Simulation summary

DFT-r2SCAN run on AlB2-type BaGa2 (space group P6/mmm, no. 191) finished: conventional cell volume = 86.57 Å³, number of atoms in the cell = 3, volume per atom = 28.86 Å³
MACE-MPA-0 (machine-learned potential) run on monoclinic PdNi3Si4 (space group Pm, no. 6) finished: conventional cell volume = 102.1 Å³, number of formula units Z = 1